Simulation summary

Calculations on hexagonal Hf3N in #182 with r2SCAN yield an EPC constant λ of 0.23, a proportion of the total e-ph coupling strength λ carried by the three lowest-lying branches of 38 %, a superconducting Tc of 0.00 K, a superconducting critical temperature Tc (anisotropic calculation) of 0.00 K, a renormalized Sommerfeld coefficient γ0(1 + λep) of 2.5 mJ/(K² mol of formula units) and a total density of states at EF (spin up + spin down) of 0.22 per eV per atom.
Calculations on hexagonal Zr2InN in #194 with r2SCAN yield an EPC constant λ of 0.42, a proportion of the total e-ph coupling strength λ carried by the three lowest-lying branches of 16 %, a superconducting Tc of 0.54 K, a superconducting critical temperature Tc (anisotropic calculation) of 0.57 K, a McMillan Tc of 0.65 K and a critical temperature Tc estimated with the Allen–Dynes equation of 0.66 K.